First-principles data

Nb2MoSe2S4 (space group Cm) / r2SCAN+rVV10 / distance to the convex hull 12 meV atom⁻¹ / energy of cohesion 5.21 eV atom⁻¹ / DOS at the Fermi level 0.21 per eV per atom / bare linear specific-heat coefficient γ_b 4.50 mJ/(mol K²) / volumetric mass density 5.24 g cm⁻³
PdSi2 (space group Fm-3m) / r²SCAN / distance to the convex hull 196 meV atom⁻¹ / energy of cohesion 4.62 eV atom⁻¹ / DOS at the Fermi level 0.28 per eV per atom / bare linear specific-heat coefficient γ_b 1.95 mJ/(mol K²) / volumetric mass density 5.63 g cm⁻³
Ag3PtI2Cl6 (space group C2/m) / r2SCAN+rVV10 / distance to the convex hull 42 meV atom⁻¹ / energy of cohesion 2.75 eV atom⁻¹ / DOS at the Fermi level 0.57 per eV per atom / bare linear specific-heat coefficient γ_b 16.1 mJ/(mol K²) / volumetric mass density 5.46 g cm⁻³ / SOC-corrected formation energy -0.552 eV atom⁻¹
RaHg4 (space group I4/mmm) / r²SCAN / distance to the convex hull 0.0 meV atom⁻¹ / energy of cohesion 1.06 eV atom⁻¹ / DOS at the Fermi level 0.43 per eV per atom / bare linear specific-heat coefficient γ_b 5.00 mJ/(mol K²) / volumetric mass density 11.29 g cm⁻³ / SOC-corrected formation energy -0.419 eV atom⁻¹
HfNbTe4 (space group P-3m1) / r2SCAN+rVV10 / distance to the convex hull 41 meV atom⁻¹ / energy of cohesion 4.63 eV atom⁻¹ / DOS at the Fermi level 0.38 per eV per atom / bare linear specific-heat coefficient γ_b 5.34 mJ/(mol K²) / volumetric mass density 7.50 g cm⁻³ / SOC-corrected formation energy -0.720 eV atom⁻¹
Ca2RuAgN (space group P4/mmm) / r²SCAN / distance to the convex hull 65 meV atom⁻¹ / energy of cohesion 4.13 eV atom⁻¹ / DOS at the Fermi level 0.39 per eV per atom / bare linear specific-heat coefficient γ_b 4.55 mJ/(mol K²) / volumetric mass density 5.25 g cm⁻³
Pd12Cu3Sn (space group P4/mmm) / r²SCAN / distance to the convex hull 27 meV atom⁻¹ / energy of cohesion 4.16 eV atom⁻¹ / DOS at the Fermi level 1.05 per eV per atom / bare linear specific-heat coefficient γ_b 39.5 mJ/(mol K²) / volumetric mass density 11.27 g cm⁻³ / SOC-corrected formation energy -0.153 eV atom⁻¹
Lu3NiRh2 (space group P4/mmm) / r²SCAN / distance to the convex hull 20 meV atom⁻¹ / energy of cohesion 5.56 eV atom⁻¹ / DOS at the Fermi level 0.45 per eV per atom / bare linear specific-heat coefficient γ_b 6.42 mJ/(mol K²) / volumetric mass density 11.99 g cm⁻³
La4GeAsN (space group Cmcm) / r2SCAN+rVV10 / distance to the convex hull 107 meV atom⁻¹ / energy of cohesion 5.33 eV atom⁻¹ / DOS at the Fermi level 0.53 per eV per atom / bare linear specific-heat coefficient γ_b 8.82 mJ/(mol K²) / volumetric mass density 6.30 g cm⁻³
Na2AgNpS4 (space group P2/m) / r²SCAN / distance to the convex hull 77 meV atom⁻¹ / energy of cohesion 3.91 eV atom⁻¹ / DOS at the Fermi level 0.19 per eV per atom / bare linear specific-heat coefficient γ_b 3.68 mJ/(mol K²) / volumetric mass density 4.97 g cm⁻³ / SOC-corrected formation energy -1.256 eV atom⁻¹
CeMnGe (space group P4/nmm) / r²SCAN / distance to the convex hull 0.0 meV atom⁻¹ / energy of cohesion 4.34 eV atom⁻¹ / DOS at the Fermi level 0.32 per eV per atom / bare linear specific-heat coefficient γ_b 2.28 mJ/(mol K²) / volumetric mass density 6.77 g cm⁻³
CrAlSi (space group Fdd2) / r²SCAN / distance to the convex hull 63 meV atom⁻¹ / energy of cohesion 4.09 eV atom⁻¹ / DOS at the Fermi level 0.21 per eV per atom / bare linear specific-heat coefficient γ_b 1.47 mJ/(mol K²) / volumetric mass density 4.66 g cm⁻³
CrMnAl24 (space group C2/m) / r²SCAN / distance to the convex hull 11 meV atom⁻¹ / energy of cohesion 3.63 eV atom⁻¹ / DOS at the Fermi level 0.25 per eV per atom / bare linear specific-heat coefficient γ_b 15.1 mJ/(mol K²) / volumetric mass density 3.02 g cm⁻³
TaNi9As2 (space group P4/mmm) / r²SCAN / distance to the convex hull 58 meV atom⁻¹ / energy of cohesion 4.81 eV atom⁻¹ / DOS at the Fermi level 0.46 per eV per atom / bare linear specific-heat coefficient γ_b 13.0 mJ/(mol K²) / volumetric mass density 10.3 g cm⁻³ / SOC-corrected formation energy -0.184 eV atom⁻¹
Sc3Rh2Si4 (space group C2/m) / r²SCAN / distance to the convex hull 37 meV atom⁻¹ / energy of cohesion 5.61 eV atom⁻¹ / DOS at the Fermi level 0.52 per eV per atom / bare linear specific-heat coefficient γ_b 10.98 mJ/(mol K²) / volumetric mass density 5.09 g cm⁻³
LaAu8Al2 (space group P-1) / r²SCAN / distance to the convex hull 0.0 meV atom⁻¹ / energy of cohesion 3.99 eV atom⁻¹ / DOS at the Fermi level 0.31 per eV per atom / bare linear specific-heat coefficient γ_b 7.9 mJ/(mol K²) / volumetric mass density 14.2 g cm⁻³ / SOC-corrected formation energy -0.501 eV atom⁻¹
Fe3PdP8 (space group P2/m) / r²SCAN / distance to the convex hull 60 meV atom⁻¹ / energy of cohesion 4.15 eV atom⁻¹ / DOS at the Fermi level 0.12 per eV per atom / bare linear specific-heat coefficient γ_b 3.4 mJ/(mol K²) / volumetric mass density 5.38 g cm⁻³
Pr3TiSb5 (space group P63/mcm) / r2SCAN+rVV10 (remark: 4f levels left out) / distance to the convex hull 25 meV atom⁻¹ / DOS at the Fermi level 0.35 per eV per atom / bare linear specific-heat coefficient γ_b 7.47 mJ/(mol K²) / volumetric mass density 7.38 g cm⁻³ / SOC-corrected formation energy -1.092 eV atom⁻¹
Ba6Au3N2 (space group I4/mmm) / r²SCAN / distance to the convex hull 87 meV atom⁻¹ / energy of cohesion 3.55 eV atom⁻¹ / DOS at the Fermi level 0.58 per eV per atom / bare linear specific-heat coefficient γ_b 15.1 mJ/(mol K²) / volumetric mass density 6.47 g cm⁻³ / SOC-corrected formation energy -0.620 eV atom⁻¹
Y2NiGe (space group P21/m) / r²SCAN / distance to the convex hull 35 meV atom⁻¹ / energy of cohesion 4.92 eV atom⁻¹ / DOS at the Fermi level 0.26 per eV per atom / bare linear specific-heat coefficient γ_b 2.44 mJ/(mol K²) / volumetric mass density 5.90 g cm⁻³
CoCrSe4 (space group P2/m) / r2SCAN+rVV10 / distance to the convex hull 82 meV atom⁻¹ / energy of cohesion 3.71 eV atom⁻¹ / DOS at the Fermi level 0.56 per eV per atom / bare linear specific-heat coefficient γ_b 7.98 mJ/(mol K²) / volumetric mass density 6.20 g cm⁻³
Y6SnP2Te3 (space group C2/m) / r2SCAN+rVV10 / distance to the convex hull 31 meV atom⁻¹ / energy of cohesion 5.31 eV atom⁻¹ / DOS at the Fermi level 0.36 per eV per atom / bare linear specific-heat coefficient γ_b 10.2 mJ/(mol K²) / volumetric mass density 5.62 g cm⁻³ / SOC-corrected formation energy -1.624 eV atom⁻¹
Zr3CN2 (space group Immm) / r²SCAN / distance to the convex hull 0.0 meV atom⁻¹ / energy of cohesion 7.39 eV atom⁻¹ / DOS at the Fermi level 0.28 per eV per atom / bare linear specific-heat coefficient γ_b 4.02 mJ/(mol K²) / volumetric mass density 7.00 g cm⁻³
NiUS3 (space group Pnma) / r²SCAN / distance to the convex hull 29 meV atom⁻¹ / energy of cohesion 5.06 eV atom⁻¹ / DOS at the Fermi level 0.07 per eV per atom / bare linear specific-heat coefficient γ_b 0.75 mJ/(mol K²) / volumetric mass density 7.00 g cm⁻³ / SOC-corrected formation energy -1.264 eV atom⁻¹